Calculated properties

| Compound | Space group | Method | Result |
|---|---|---|---|
| EuPdPtAl2 | No. 129 | r2SCAN | mean Bader basin volume (Eu) 19.1 Å³; mean Bader basin volume (Pd) 25.4 Å³; mean Bader basin volume (Pt) 35.2 Å³; mean Bader basin volume (Al) 8.2 Å³ |
| Sr4Fe4O11 | Cmmm | r2SCAN+U | mean Bader basin volume (Sr) 15.4 Å³; mean Bader basin volume (Fe) 7.8 Å³; mean Bader basin volume (O) 12.6 Å³ |
| CeYCl5 | No. 11 | r2SCAN+U | mean Bader basin volume (Ce) 21.5 Å³; mean Bader basin volume (Y) 15.4 Å³; mean Bader basin volume (Cl) 28.9 Å³ |
| Cs2CoPdO4 | No. 12 | r2SCAN+U+rVV10 | mean Bader basin volume (Cs) 35.9 Å³; mean Bader basin volume (Co) 13.6 Å³; mean Bader basin volume (Pd) 18.3 Å³; mean Bader basin volume (O) 16.0 Å³ |
| Ti3IrGa2 | P4/mmm | r2SCAN | mean Bader basin volume (Ti) 10.8 Å³; mean Bader basin volume (Ir) 22.7 Å³; mean Bader basin volume (Ga) 18.6 Å³ |
| LaCoN3 | No. 2 | r2SCAN | mean Bader basin volume (La) 19.6 Å³; mean Bader basin volume (Co) 11.8 Å³; mean Bader basin volume (N) 12.2 Å³ |
| Yb2InGe2 | No. 127 | r2SCAN | mean Bader basin volume (Yb) 17.0 Å³; mean Bader basin volume (In) 27.6 Å³; mean Bader basin volume (Ge) 25.8 Å³ |
| Ag2ZrIn | No. 99 | r2SCAN | mean Bader basin volume (Ag) 19.7 Å³; mean Bader basin volume (Zr) 17.3 Å³; mean Bader basin volume (In) 22.0 Å³ |
| Rh2MnIn | No. 123 | r2SCAN | mean Bader basin volume (Rh) 17.9 Å³; mean Bader basin volume (Mn) 11.1 Å³; mean Bader basin volume (In) 14.3 Å³ |
| Sr2Au3ZnSn4 | No. 115 | r2SCAN | mean Bader basin volume (Sr) 20.3 Å³; mean Bader basin volume (Au) 28.8 Å³; mean Bader basin volume (Zn) 18.8 Å³; mean Bader basin volume (Sn) 25.6 Å³ |
| SrCa19 | P4/mmm | r2SCAN | mean Bader basin volume (Sr) 32.1 Å³; mean Bader basin volume (Ca) 44.1 Å³ |
| NiRh2Cu | No. 99 | r2SCAN | mean Bader basin volume (Ni) 11.0 Å³; mean Bader basin volume (Rh) 14.0 Å³; mean Bader basin volume (Cu) 11.0 Å³ |
| perovskite InCrO3 | - | r2SCAN+U | mean Bader basin volume (In) 11.4 Å³; mean Bader basin volume (Cr) 7.5 Å³; mean Bader basin volume (O) 11.2 Å³ |
| Zr2CoGa3 | No. 194 | r2SCAN | mean Bader basin volume (Zr) 15.7 Å³; mean Bader basin volume (Co) 15.2 Å³; mean Bader basin volume (Ga) 16.8 Å³ |
| KAgSbBr5 | No. 15 | r2SCAN+rVV10 | mean Bader basin volume (K) 23.2 Å³; mean Bader basin volume (Ag) 24.8 Å³; mean Bader basin volume (Sb) 20.8 Å³; mean Bader basin volume (Br) 39.2 Å³ |
| SrGa2Bi | No. 11 | r2SCAN+rVV10 | mean Bader basin volume (Sr) 20.4 Å³; mean Bader basin volume (Ga) 22.1 Å³; mean Bader basin volume (Bi) 41.3 Å³ |
| Sc2Ni3Zn2 | No. 166 | r2SCAN | mean Bader basin volume (Sc) 10.6 Å³; mean Bader basin volume (Ni) 16.5 Å³; mean Bader basin volume (Zn) 16.0 Å³ |
| Cs3AsSe4 | No. 62 | r2SCAN+rVV10 | mean Bader basin volume (Cs) 39.2 Å³; mean Bader basin volume (As) 17.5 Å³; mean Bader basin volume (Se) 41.2 Å³ |
| Zn5Ga3 | No. 119 | r2SCAN | mean Bader basin volume (Zn) 14.6 Å³; mean Bader basin volume (Ga) 16.8 Å³ |
| TaCoRuIr | No. 47 | r2SCAN | mean Bader basin volume (Ta) 11.9 Å³; mean Bader basin volume (Co) 11.1 Å³; mean Bader basin volume (Ru) 15.1 Å³; mean Bader basin volume (Ir) 17.7 Å³ |
| Y3IrPd2In3 | No. 189 | r2SCAN | mean Bader basin volume (Y) 16.0 Å³; mean Bader basin volume (Ir) 25.7 Å³; mean Bader basin volume (Pd) 27.4 Å³; mean Bader basin volume (In) 22.4 Å³ |
| EuMnI4 | No. 10 | r2SCAN+U+rVV10 | mean Bader basin volume (Eu) 21.6 Å³; mean Bader basin volume (Mn) 14.2 Å³; mean Bader basin volume (I) 48.5 Å³ |
| MgAgGa2 | No. 123 | r2SCAN | mean Bader basin volume (Mg) 6.0 Å³; mean Bader basin volume (Ag) 22.4 Å³; mean Bader basin volume (Ga) 20.7 Å³ |
| Rb3BiSc2Se6 | No. 12 | r2SCAN+rVV10 | mean Bader basin volume (Rb) 27.7 Å³; mean Bader basin volume (Bi) 23.4 Å³; mean Bader basin volume (Sc) 11.2 Å³; mean Bader basin volume (Se) 35.8 Å³ |